GaInCuAgS4 (space group I-4) | r2SCAN meta-GGA | volume 21.4 Å³/atom
amorphous SiO2, Ni on Si's site, mean over sites | r2SCAN meta-GGA (remark: the same calculation in HSE06 failed its lab check; a learned potential made the glass) | transition level above valence band (0/-1) 1.86 eV | transition level above valence band (-1/-2) 4.77 eV
InAgZrSc (space group F-43m) | r2SCAN meta-GGA | absorption of a small sphere in water (400 to 700 nm) 19 μm²/μm³ | absorption of a small sphere in water (700 to 1350 nm) 6.7 μm²/μm³
C16H15ClN2O (space group P-1) | r2SCAN+rVV10 | distance to the next valence band 0.26 eV
YInTe2 (space group R-3m) | r2SCAN+rVV10 (remark: without scattering by electrons) | lattice thermal conductivity along a at 300 K by the Boltzmann equation in r2SCAN 1.49 W/(m K) | lattice thermal conductivity along b at 300 K by the Boltzmann equation in r2SCAN 1.49 W/(m K) | lattice thermal conductivity along c at 300 K by the Boltzmann equation in r2SCAN 1.12 W/(m K) | mean lattice thermal conductivity with one isotope of each element at 300 K by the Boltzmann equation in r2SCAN 1.37 W/(m K) | lattice thermal conductivity in its best direction at 300 K by the Boltzmann equation in r2SCAN 1.49 W/(m K)
Pd6Ba5 (space group Cmmm) | r2SCAN meta-GGA | absorption of a small sphere in water (400 to 700 nm) 18 μm²/μm³ | absorption of a small sphere in water (700 to 1350 nm) 7.0 μm²/μm³
Rb2Pu(PO4)2 (space group P-3) | r2SCAN meta-GGA | site moments (Pu) 3.59 μB
AlMoMn2 (space group P4/mmm) | r2SCAN meta-GGA | mean Bader basin volume (Mn) 13.9 Å³ | mean Bader basin volume (Mo) 17.3 Å³ | mean Bader basin volume (Al) 13.2 Å³